DFT results

With r²SCAN, we obtain for Hf4RhCu3 [Pmmm] a Fermi-level DOS projected onto Hf 5d orbitals (per eV per Hf atom) of 1.16, a Fermi-level DOS projected onto Rh 4d orbitals (per eV per Rh atom) of 0.32 and a Fermi-level DOS projected onto Cu 3d orbitals (per eV per Cu atom) of 0.20.
With r²SCAN, we obtain for Ti3Mn2Ga3 [P-62m] a Fermi-level DOS projected onto Ti 3d orbitals (per eV per Ti atom) of 0.57, a Fermi-level DOS projected onto Mn 3d orbitals (per eV per Mn atom) of 0.26, a Fermi-level DOS projected onto Ga 4s orbitals (per eV per Ga atom) of 0.019 and a Fermi-level DOS projected onto Ga 4p orbitals (per eV per Ga atom) of 0.21.